Calculated properties

At the DFT (r2SCAN) level, YLa2S3 (#164) shows a main component Vzz of the EFG tensor at La of -1.81 ×10²¹ V/m², an electric field gradient asymmetry η at the lanthanum nucleus of 0.00, a magnitude of the La quadrupole coupling constant of 8.99 MHz, a highest zero-field quadrupole resonance frequency of the La nuclei of 1.93 MHz, a main component Vzz of the EFG tensor at Y of 0.87 ×10²¹ V/m² and an electric field gradient asymmetry η at the yttrium nucleus of 0.00.
At the DFT-PBEsol level, Al2GaPAs2 (#119) ([001] axis strained uniaxially by -1%) shows a frequency of the lowest Γ-point optical mode (negative values denote imaginary frequencies) of 79.75 1/cm, an average κL at room temperature of 28.38 W/m·K, a basal-plane (⊥ c) lattice thermal conductivity at room temperature of 31.74 W/m·K and a mean phonon thermal conductivity κph at room temperature, excluding phonon-isotope scattering of 28.77 W/m·K.
According to evGW0@r2SCAN, Li2NaCs2Br5 (#1) ([100] axis strained uniaxially by -3%) has a calculated bandgap energy of 7.16 eV.
According to DFT (r2SCAN), ZnCaSbF (#129) has a constant-volume specific heat (Cv, 298 K) of 0.383 J/g·K.
According to DFT (r2SCAN), Ni7Y3Si2 (#166) has a width of the hyperbolic frequency range of 0.00 eV and a mean interband ε″ (800–2500 nm) of 41.
At the hybrid DFT (HSE06) level, HoBa2SbO6 (#225) shows an optical dielectric constant of 3.82, a refractive index n of 1.95, a n_max − n_min of 0.000, a normal-incidence reflectance below the band gap of 0.104 and an optical polarizability of 17.2 Å³ per formula unit.
According to DFT (r2SCAN), Al6Ag3Ni (#58) has an absorptive part of the interband relative permittivity at 0.5 eV of 69, an absorptive part of the interband relative permittivity at 0.75 eV of 46, an absorptive part of the interband relative permittivity at 1 eV of 40, an absorptive part of the interband relative permittivity at 1.25 eV of 41, an absorptive part of the interband relative permittivity at 1.5 eV of 36 and an absorptive part of the interband relative permittivity at 2 eV of 31.
At the r2SCAN+rVV10 level, NpBi2Tl3S6 (#12) shows a ΔE_hull of 10 meV/atom, an E_coh of 3.79 eV per atom, a density of 7.49 g/cm3 and an energy of formation including the spin-orbit interaction of -0.721 eV per atom.
At the DFT-PBEsol level, ZnCdMg2O4 (#115) ((001) plane strained biaxially by +1%) shows a V/N of 12.9 A^3/atom.
At the r2SCAN shifted to the HSE06 gap level, Al3CaLiN4 (#88) shows a n∞ of 2.08, an optical dielectric constant of 4.31, a n(589 nm) of 2.13, a long-wavelength birefringence of 0.045, a birefringence Δn at 589 nm of 0.054 and a Vd of 29.
At the MS2 level, Y5AgSe8 (I-4) (+3.38% shear strain between [001] and [100]) shows a lowest photon energy hν with α ≥ 10 μm⁻¹ of 2.395 eV, a reflectivity at 589 nm of 33.56 %, a n(589 nm) of 3.749, an imaginary part of the refractive index at 589 nm of 0.140, a n(193 nm) of 1.888 and an imaginary part of the refractive index at 193 nm of 1.978.
According to r2SCAN+rVV10, Cs4SeS (#123) has a ΔE_hull of 18 meV/atom, an E_coh of 2.76 eV per atom and a density of 3.86 g/cm3.
According to r2SCAN with spin–orbit coupling, holes in AgY2P2O (#12) (remark: The undoped crystal's own electrons and holes change the coefficient by 10 μV/K or more up to 10¹⁹ per cm³ at 300 K, up to 10²⁰ at 600 K and up to 10²⁰ at 900 K, and the second set's often at heavier doping and lower temperature too. Those values, of which some even have their sign reversed, hang on the gap, and on giving electrons and holes the same relaxation time. r2SCAN usually makes a gap too narrow. HSE06 gives these bands a gap of 0.35 eV) has a 600 K Seebeck coefficient when doped to 1e+18 carriers per cubic centimeter of -1 μV K⁻¹, a 600 K Seebeck coefficient when doped to 1e+19 carriers per cubic centimeter of 54 μV K⁻¹, a 600 K Seebeck coefficient when doped to 1e+20 carriers per cubic centimeter of 177 μV K⁻¹ and a 600 K Seebeck coefficient when doped to 1e+21 carriers per cubic centimeter of 62 μV K⁻¹.
At the DFT (r2SCAN) level, B2 AuGd shows an average Bader volume of Gd of 18.0 Å³ and an average Bader volume of Au of 29.4 Å³.
At the r2SCAN+rVV10 level, Al2CaP2 (#194) shows a V/N of 21.2 A^3/atom.
According to DFT (r2SCAN), a self-trapped electron in Ga4CdAs4S (#160) (remark: no self-trapped carrier was found) has a polaron stabilization energy of 0.00 eV.
At the SG4 level, TiCu2As2 (#164) shows a frequency of the lowest Γ-point optical mode (negative values denote imaginary frequencies) of 96.56 1/cm.
At the DFT (r2SCAN) level, CrSe3O9 (#9) shows a ΔE_hull of 73 meV/atom, an E_coh of 3.75 eV per atom and a density of 3.77 g/cm3.
According to DFT (r2SCAN), Fe2SeS3 (#6) has a ΔE_hull of 31 meV/atom, an E_coh of 3.89 eV per atom and a density of 5.58 g/cm3.
According to HSE06 with spin–orbit coupling, holes in C10H8CdN2O4S (#113) has a 900 K Seebeck coefficient when doped to 1e+18 carriers per cubic centimeter of 735 μV K⁻¹, a 900 K Seebeck coefficient when doped to 1e+19 carriers per cubic centimeter of 537 μV K⁻¹, a 900 K Seebeck coefficient when doped to 1e+20 carriers per cubic centimeter of 339 μV K⁻¹ and a 900 K Seebeck coefficient when doped to 1e+21 carriers per cubic centimeter of 146 μV K⁻¹.
At the r2SCAN with spin–orbit coupling level, Be2TlK3F8 (#164) shows a SOC-induced valence-band spin splitting of 0.00 meV, a valence-band spin-splitting coefficient α of 0.00 eV Å, a spin splitting of the conduction band of 0.00 meV and a conduction band spin splitting parameter αc of 0.00 eV Å.
According to DFT (r2SCAN), Co2ZnSe4 (#227) has a main component Vzz of the EFG tensor at Zn of 0.00 ×10²¹ V/m², a main component Vzz of the EFG tensor at Co of -2.59 ×10²¹ V/m², an electric field gradient asymmetry η at the cobalt nucleus of 0.00, a magnitude of the Co quadrupole coupling constant of 26.3 MHz, a highest zero-field quadrupole resonance frequency of the Co nuclei of 5.64 MHz and a main component Vzz of the EFG tensor at Se of 4.15 ×10²¹ V/m².
At the DFT-PBEsol level, WPtCaO6 (#149) shows a frequency of the lowest Γ-point optical mode (negative values denote imaginary frequencies) of 105.4 1/cm, a mean high-frequency relative permittivity of 5.491, a long-wavelength index of refraction (isotropic average) of 2.343 and an optical birefringence (extraordinary minus ordinary) of -0.621.
According to DFT (r2SCAN), GaCr3N (#115) has an elastic stiffness C11 of 244 GPa, an elastic stiffness C12 of 64.4 GPa, an elastic stiffness C13 of 66.5 GPa, an elastic stiffness C33 of 271 GPa, an elastic stiffness C44 of 56.0 GPa and an elastic stiffness C66 of 51.5 GPa.